HSE run on Mg3Ca [P63/mmc] finished: cell volume (8 atoms) = 218.1 Å³, volume per atom = 27.26 Å³
HSE run on LiBeAs [P4/nmm] finished: cell volume = 85.74 Å³, number of formula units Z = 2